Calculated properties

## AgBiP2S6 (P-1), Cl at the S position (Cl_S), 2i Wyckoff site with reduced coordinates (0.18, 0.82, 0.08)
r2SCAN+rVV10 with HSE06 band edges results
(+1/−1) thermodynamic transition level above the valence band edge: 1.49 eV
(+1/−1) thermodynamic transition level below the conduction band edge: 0.42 eV

## ZrSiO4 (I41/amd), vacancy-P pair (V_O–P_Si)
PBE0 results
(+3/+1) thermodynamic transition level above the valence band edge: 2.83 eV
(+1/0) thermodynamic transition level above the valence band edge: 5.81 eV
(0/−1) thermodynamic transition level above the valence band edge: 6.03 eV
(−1/−3) thermodynamic transition level above the valence band edge: 6.05 eV

## 2H-WS2 (P63/mmc), vacancy-O pair (V_W–O_S)
HSE06 results
remark: O_S–v_W(-3) may not be converged
(−2/−3) thermodynamic transition level above the valence band edge: 1.42 eV
(−2/−3) thermodynamic transition level below the conduction band edge: 0.09 eV

## tetragonal PbTiO3, F at the O position (F_O), 1b site (0.5, 0.5, 0.84)
r2SCAN with HSE06 band edges results
remark: further charges may be stable
(+1/0) thermodynamic transition level above the valence band edge: 2.54 eV
(+1/0) thermodynamic transition level below the conduction band edge: 0.52 eV

## AgMg2AlSe4 (I-42m), N at the Se position (N_Se)
DD-RSH-CAM results
remark: further charges may be stable
(0/−1) thermodynamic transition level above the valence band edge: 0.93 eV
(0/−1) thermodynamic transition level below the conduction band edge: 2.76 eV

## ScAl3N4 (Cm), Zr at the Sc position (Zr_Sc)
r2SCAN with HSE06 band edges results
remark: further charges may be stable
(+1/0) thermodynamic transition level above the valence band edge: 4.06 eV
(+1/0) thermodynamic transition level below the conduction band edge: 0.97 eV

## SrB2S4 (P21/c), H interstitial defect (H_i)
DD-RSH-CAM results
(+1/−1) thermodynamic transition level above the valence band edge: 1.89 eV
(+1/−1) thermodynamic transition level below the conduction band edge: 2.60 eV

## CaSnF6 (R-3), native F interstitial (F_i)
r2SCAN with HSE06 band edges results
(+1/0) thermodynamic transition level above the valence band edge: 1.28 eV
(+1/0) thermodynamic transition level below the conduction band edge: 6.87 eV
(0/−1) thermodynamic transition level above the valence band edge: 2.97 eV
(0/−1) thermodynamic transition level below the conduction band edge: 5.18 eV

## In2O3 (Pbcn), vanadium at the In position
HSE06 results
remark: further charges may be stable
(+2/+1) thermodynamic transition level above the valence band edge: 1.50 eV
(+2/+1) thermodynamic transition level below the conduction band edge: 0.97 eV

## MgHgO2 (R-3m), O vacancy
r2SCAN with HSE06 band edges results
remark: further charges may be stable
(+2/+1) thermodynamic transition level above the valence band edge: 0.03 eV
(+2/+1) thermodynamic transition level below the conduction band edge: 3.18 eV
(+1/0) thermodynamic transition level above the valence band edge: 1.41 eV
(+1/0) thermodynamic transition level below the conduction band edge: 1.80 eV

## ternary skutterudite Rh2Ge3Se3 (R-3), Rh vacancy (V_Rh), 18f (0.0, 0.5, 0.25)
r2SCAN with HSE06 band edges results
(0/−1) thermodynamic transition level above the valence band edge: 0.01 eV
(0/−1) thermodynamic transition level below the conduction band edge: 0.96 eV
(−1/−2) thermodynamic transition level above the valence band edge: 0.47 eV
(−1/−2) thermodynamic transition level below the conduction band edge: 0.50 eV
(−2/−3) thermodynamic transition level above the valence band edge: 0.58 eV
(−2/−3) thermodynamic transition level below the conduction band edge: 0.39 eV

## K2Ag4S3 (C2/m), interstitial Ag
HSE06 results
(+1/0) thermodynamic transition level above the valence band edge: 0.86 eV
(+1/0) thermodynamic transition level below the conduction band edge: 0.02 eV

## InAlN2 (Pna21), antisite N on the In sublattice (N_In)
DD-RSH-CAM results
(+2/0) thermodynamic transition level above the valence band edge: 1.48 eV
(+2/0) thermodynamic transition level below the conduction band edge: 1.71 eV
(0/−1) thermodynamic transition level above the valence band edge: 2.85 eV
(0/−1) thermodynamic transition level below the conduction band edge: 0.33 eV
(−1/−2) thermodynamic transition level above the valence band edge: 3.10 eV
(−1/−2) thermodynamic transition level below the conduction band edge: 0.08 eV

## monoclinic HfO2 (P21/c), vacancy of Hf next to interstitial Li
r2SCAN results
remark: the atom fills the vacancy
(−1/−3) thermodynamic transition level above the valence band edge: 0.85 eV

## Mg2Ti3O8 (P63mc), Cl at the O position (Cl_O), Wyckoff 6c, x = 0.16, y = 0.84, z = 0.27
r2SCAN with HSE06 band edges results
remark: further charges may be stable
(+1/0) thermodynamic transition level above the valence band edge: 3.59 eV
(+1/0) thermodynamic transition level below the conduction band edge: 0.80 eV

## cubic ZnTe, H interstitial defect (H_i)
r2SCAN+rVV10 with HSE06 band edges results
(+1/−1) thermodynamic transition level above the valence band edge: 1.01 eV
(+1/−1) thermodynamic transition level below the conduction band edge: 1.30 eV